DFT results

tetragonal Ag$_2$HgSiS$_4$ (I$\bar{4}$2m), V$_{Ag}$ defect by r2SCAN with HSE06 band edges → transition level above valence band (0/-1) 0.09 eV, transition level below conduction band (0/-1) 1.44 eV
orthorhombic Ti$_3$GaC (Cmcm) by r²SCAN → theoretical band gap 0.00 eV
rhombohedral Zr$_4$InC$_2$ (R$\bar{3}$m) by r²SCAN → resistivity times mean free path along worst axis 72.9 ×10⁻¹⁶ Ω m²
Sc4Co3Cu (P4/mmm) by r2SCAN+rVV10 → bulk modulus 102 GPa